According to r2SCAN, Ba3In2 [C2/c] has an average Bader volume per Ba atom of 35.1 Å^3 and an average Bader volume per In atom of 52.6 Å^3.